Calculated properties

When fergusonite LaNbO4 (C2/c) is calculated with HSE06+BSE (remark: doubtful), the exciton binding energy (lowest direct state) is 0.845 eV, the lowest bright exciton energy is 4.831 eV and the BSE refractive index at 589 nm is 2.231. Measurements on it find a refractive index of 2.187 (fergusonite, single crystal, greatest principal value).